At the r²SCAN level, CaPtSi2 (Cmcm) shows a total magnetic moment of 0.00 μB per formula unit. At the r²SCAN level, MgSiN2 (P41212) shows a magnetic moment of 0.00 μB/formula unit. According to r²SCAN+U, Sr3MnAsF5 (P63mc) has a net magnetic moment of 0.00 μB/formula unit. According to r²SCAN, Be26PdS27 (F-43m) (remark: the magnetic order is undecided) has a net moment of 2.00 μB per formula unit. According to r²SCAN, Dy3Ni2Ga3 (Cmcm) (remark: 4f moments left out) has a magnetic moment per formula unit of 0.00 μB. At the r²SCAN+U level, HfV2O5 (P21/c) shows a total magnetic moment of 0.00 μB/formula unit. According to AM05+SOC, NbMnGa (I4mm) (remark: doubtful) has a net moment per formula unit of 0.08 μB. At the r²SCAN level, TlPr2CuO6 (P21/c) (remark: 4f moments left out) shows a total magnetic moment per formula unit of 0.00 μB.